Simulation summary

r²SCAN predicts that Na5CmO4 (Immm) has a volume of the conventional unit cell of 297.2 Å³, a number of atoms in the cell of 20 and a volume per atom of 14.86 Å³. r2SCAN+SOC predicts that Mg₃Ti₂ (R3̄m) has a volume of the unit cell (hexagonal axes) of 300.3 Å³ and a number of atoms in the cell of 15. r2SCAN+U gives NiP₅O₁₄ (P2₁/c) a volume of the conventional unit cell (80 atoms) of 1009 Å³. WC gives Ag₂InGaO₄ (P312) a unit cell volume of 319.1 Å³, a number of formula units Z of 3 and a volume per atom of 13.30 Å³. HISS gives LaCd₂SnGe (I4mm) a unit cell volume of 248.8 Å³ and a number of formula units Z of 2. GGA-PBEsol predicts that MgTi₅Ni₆ (Immm) has a cell volume of 319.1 Å³ and a number of atoms in the cell of 24. r2SCAN+U predicts that Ga₂CrO₅ (P2/m) has a unit cell volume (Z = 4) of 339.5 Å³. PET-OMat-S (machine-learned potential) predicts that Co5Ga4Al (P4/mmm) has a volume of the conventional unit cell of 119.0 Å³, a number of formula units Z of 1 and a volume per atom of 11.90 Å³. GGA-PBEsol predicts that Sr₂TlInCl₂Br₄ (Pm) has a unit cell volume of 330.1 Å³ and a number of formula units Z of 1. r²SCAN predicts that Ag₂HgGeS₄ (Pc) has a volume of the unit cell of 370.7 Å³ and a number of formula units Z of 2. LDA predicts that Li₄TiS₄ (I4̄2m) has a unit cell volume of 344.2 Å³ and a number of atoms in the cell of 18. GGA-PBE predicts that Rb₃NbO₈ (I4̄2m) has a cell volume (Z = 2) of 426.2 Å³. r²SCAN gives L10 FeNi a unit cell volume of 22.32 Å³, a number of atoms in the cell of 2 and a volume per atom of 11.16 Å³. SevenNet-0 (machine-learned potential) gives In₂TeS (Ima2) (remark: doubtful: it relaxed to a cell whose proportions differ from the given one's by over 8%) a unit cell volume of 503.9 Å³, a number of formula units Z of 4 and a volume per atom of 31.50 Å³. PET-OMat-S (machine-learned potential) predicts that W₃Au (Fm3̄m) has a cell volume V of 265.2 Å³, a number of formula units Z of 4 and a volume per atom of 16.58 Å³. PET-OMAD-S (machine-learned potential) gives CaIn₄Sb₂ (R3̄m) a cell volume (hexagonal axes) of 563.3 Å³ and a number of formula units Z of 3. r²SCAN predicts that Na₂MgZnH₆ (R3̄) has a unit-cell volume (hexagonal axes) of 309.9 Å³ and a number of formula units Z of 3. r²SCAN gives Au₄AgSn (C2/m) a unit-cell volume (Z = 2) of 220.7 Å³. r²SCAN predicts that Sr₄Sn₃O₁₀ (I4/mmm) has a conventional cell volume of 475.0 Å³ and a number of formula units Z of 2. GGA-PBEsol gives PdNiAuIn (Pmmm) a unit-cell volume (4 atoms) of 61.29 Å³. HSE predicts that BaZrAs2 (P63/mmc) has a cell volume V of 212.3 Å³ and a number of atoms in the cell of 8. r²SCAN predicts that Ti₃WO₆(PO₄)₂ (P1) has a volume of the conventional unit cell of 221.6 Å³ and a number of formula units Z of 1. optB86b-vdW predicts that PdIn (Pm-3m) has a volume of the unit cell (Z = 1) of 35.12 Å³. HSE06+D3(BJ) predicts that PtZr₂S₃Te₃ (Cm) has a volume of the unit cell of 412.5 Å³, a number of formula units Z of 2 and a volume per atom of 22.92 Å³.